L10 CoNi by DFT (r2SCAN) → root mean square atomic displacement (Co, ∥ c, 298 K) 0.059 Å, rms displacement of Co perpendicular to c at 298 K 0.068 Å, root mean square atomic displacement (Ni, ∥ c, 298 K) 0.067 Å, rms displacement of Ni perpendicular to c at 298 K 0.066 Å
Ba-Ir-In compound BaIrIn4 in Pmma, no. 51 by DFT (r2SCAN) → In a-axis RMS displacement at 298 K 0.100 Å, In rms displacement from equilibrium along b, ⟨u_b²⟩^(1/2), at 298 K 0.101 Å, root mean square atomic displacement (In, ∥ c, 298 K) 0.109 Å
PtCrSbO6 in P42nm by r²SCAN+U → root mean square atomic displacement (O, ∥ c, 298 K) 0.058 Å, rms displacement of O perpendicular to c at 298 K 0.079 Å
bismuth magnesium manganese oxide (BiMgMnO6) in P-1, no. 2 by DFT (r2SCAN) → Bi a-axis RMS displacement at 298 K 0.062 Å, Bi rms displacement from equilibrium along b, ⟨u_b²⟩^(1/2), at 298 K 0.066 Å, root mean square atomic displacement (Bi, ∥ c, 298 K) 0.087 Å, Mg a-axis RMS displacement at 298 K 0.084 Å, Mg rms displacement from equilibrium along b, ⟨u_b²⟩^(1/2), at 298 K 0.100 Å, root mean square atomic displacement (Mg, ∥ c, 298 K) 0.075 Å
BeSeO3·H2O in P212121, no. 19 by DFT (r2SCAN) → Se a-axis RMS displacement at 298 K 0.091 Å, Se rms displacement from equilibrium along b, ⟨u_b²⟩^(1/2), at 298 K 0.088 Å, root mean square atomic displacement (Se, ∥ c, 298 K) 0.094 Å, O a-axis RMS displacement at 298 K 0.126 Å, O rms displacement from equilibrium along b, ⟨u_b²⟩^(1/2), at 298 K 0.110 Å, root mean square atomic displacement (O, ∥ c, 298 K) 0.114 Å
LiMg(NH3)2(BH4)3 in P63/m, no. 176 by DFT (r2SCAN) → root mean square atomic displacement (Li, ∥ c, 298 K) 0.245 Å, rms displacement of Li perpendicular to c at 298 K 0.198 Å, root mean square atomic displacement (Mg, ∥ c, 298 K) 0.148 Å, rms displacement of Mg perpendicular to c at 298 K 0.140 Å, root mean square atomic displacement (B, ∥ c, 298 K) 0.168 Å, rms displacement of B perpendicular to c at 298 K 0.148 Å
Zr2O(AsO4)2 in Cmce, no. 64 by DFT (r2SCAN) → Zr a-axis RMS displacement at 298 K 0.065 Å, Zr rms displacement from equilibrium along b, ⟨u_b²⟩^(1/2), at 298 K 0.058 Å, root mean square atomic displacement (Zr, ∥ c, 298 K) 0.065 Å, As a-axis RMS displacement at 298 K 0.069 Å, As rms displacement from equilibrium along b, ⟨u_b²⟩^(1/2), at 298 K 0.059 Å, root mean square atomic displacement (As, ∥ c, 298 K) 0.058 Å
SrCaGaGeN in P21/m by DFT (r2SCAN) → N a-axis RMS displacement at 298 K 0.083 Å, N rms displacement from equilibrium along b, ⟨u_b²⟩^(1/2), at 298 K 0.101 Å, root mean square atomic displacement (N, ∥ c, 298 K) 0.108 Å
iridium silicide (Ir4Si5) in P21/m, no. 11 by DFT (r2SCAN) → Ir a-axis RMS displacement at 298 K 0.056 Å, Ir rms displacement from equilibrium along b, ⟨u_b²⟩^(1/2), at 298 K 0.066 Å, root mean square atomic displacement (Ir, ∥ c, 298 K) 0.054 Å, Si a-axis RMS displacement at 298 K 0.066 Å, Si rms displacement from equilibrium along b, ⟨u_b²⟩^(1/2), at 298 K 0.064 Å, root mean square atomic displacement (Si, ∥ c, 298 K) 0.063 Å
manganese(II) metaphosphate in C2/c, no. 15 by r²SCAN+U → Mn a-axis RMS displacement at 298 K 0.082 Å, Mn rms displacement from equilibrium along b, ⟨u_b²⟩^(1/2), at 298 K 0.090 Å, root mean square atomic displacement (Mn, ∥ c, 298 K) 0.095 Å, P a-axis RMS displacement at 298 K 0.075 Å, P rms displacement from equilibrium along b, ⟨u_b²⟩^(1/2), at 298 K 0.090 Å, root mean square atomic displacement (P, ∥ c, 298 K) 0.070 Å
CaFe2O4-type BaGd2O4 by DFT (r2SCAN) → Ba a-axis RMS displacement at 298 K 0.080 Å, Ba rms displacement from equilibrium along b, ⟨u_b²⟩^(1/2), at 298 K 0.081 Å, root mean square atomic displacement (Ba, ∥ c, 298 K) 0.086 Å, Gd a-axis RMS displacement at 298 K 0.071 Å, Gd rms displacement from equilibrium along b, ⟨u_b²⟩^(1/2), at 298 K 0.065 Å, root mean square atomic displacement (Gd, ∥ c, 298 K) 0.069 Å
RhNbO4 in P2/c by DFT (r2SCAN) → O a-axis RMS displacement at 298 K 0.074 Å, O rms displacement from equilibrium along b, ⟨u_b²⟩^(1/2), at 298 K 0.074 Å, root mean square atomic displacement (O, ∥ c, 298 K) 0.070 Å
alpha-SrCr2O4 by r²SCAN+U → Sr a-axis RMS displacement at 298 K 0.087 Å, Sr rms displacement from equilibrium along b, ⟨u_b²⟩^(1/2), at 298 K 0.063 Å, root mean square atomic displacement (Sr, ∥ c, 298 K) 0.081 Å, Cr a-axis RMS displacement at 298 K 0.057 Å, Cr rms displacement from equilibrium along b, ⟨u_b²⟩^(1/2), at 298 K 0.062 Å, root mean square atomic displacement (Cr, ∥ c, 298 K) 0.054 Å
LiPr2(CN2)2F3 in C2/c, no. 15 by DFT (r2SCAN) → F a-axis RMS displacement at 298 K 0.099 Å, F rms displacement from equilibrium along b, ⟨u_b²⟩^(1/2), at 298 K 0.097 Å, root mean square atomic displacement (F, ∥ c, 298 K) 0.101 Å
CuPtRhS4 in Imma by DFT (r2SCAN) → Cu a-axis RMS displacement at 298 K 0.104 Å, Cu rms displacement from equilibrium along b, ⟨u_b²⟩^(1/2), at 298 K 0.091 Å, root mean square atomic displacement (Cu, ∥ c, 298 K) 0.097 Å, Pt a-axis RMS displacement at 298 K 0.062 Å, Pt rms displacement from equilibrium along b, ⟨u_b²⟩^(1/2), at 298 K 0.057 Å, root mean square atomic displacement (Pt, ∥ c, 298 K) 0.061 Å
Na5Al(PO4)2F2 in P-3, no. 147 by DFT (r2SCAN) → root mean square atomic displacement (O, ∥ c, 298 K) 0.100 Å, rms displacement of O perpendicular to c at 298 K 0.105 Å, root mean square atomic displacement (F, ∥ c, 298 K) 0.089 Å, rms displacement of F perpendicular to c at 298 K 0.094 Å